{"compound": "Lu₂GaAlO₆", "space_group": "Cm, No. 8", "method": "SevenNet-0 (machine-learned potential)", "cell volume V [Å³]": 241.3, "number of formula units Z": 2}
{"compound": "MgAg₂SnS₄", "space_group": "P4̄2m, No. 111", "method": "r2SCAN0", "conventional cell volume [Å³]": 189.6, "number of atoms in the cell": 8}
{"compound": "Zr₄CdAlC₂", "space_group": "P6̄m2, No. 187", "method": "PW91", "cell volume [Å³]": 142.7, "number of atoms in the cell": 8, "volume per atom [Å³]": 17.84}
{"compound": "PbHg₂S₂Se", "space_group": "P3m1, No. 156", "method": "PET-MAD-S 1.6 (machine-learned potential)", "volume of the unit cell (Z = 1) [Å³]": 181.8}
{"compound": "LaOS", "space_group": "Cmce, No. 64", "method": "HSE", "unit cell volume [Å³]": 465.8, "number of formula units Z": 8}
{"compound": "Nb6NiAu", "space_group": "Pm-3", "method": "r2SCAN+rVV10", "unit cell volume [Å³]": 135.3, "number of atoms in the cell": 8}
{"compound": "RbErO₂", "space_group": "R3̄m, No. 166", "method": "r²SCAN", "cell volume (hexagonal axes) [Å³]": 201.5, "number of formula units Z": 3, "volume per atom [Å³]": 16.79}
{"compound": "C₆H₄ClNO", "space_group": "P2₁, No. 4", "method": "rVV10", "cell volume V [Å³]": 296.8, "number of atoms in the cell": 26}